| Compound | Space group | Theory | Electron occupation of the 5p subshell per cesium atom | Barycentre of the filled part of the Cs 5p band referenced to the valence band edge E$_v$ [eV] | Electron occupation of the 6d subshell per thorium atom | Electron occupation of the 5f subshell per thorium atom | Barycentre of the filled part of the Th 5f band referenced to the valence band edge E$_v$ [eV] | Electron occupation of the 4p subshell per bromine atom |
|---|---|---|---|---|---|---|---|---|
| Cs2ThBr6 | Fm-3m, cubic | r2SCAN+rVV10 | 6.0 | -6.56 | 2.2 | 0.7 | -0.66 | 5.4 |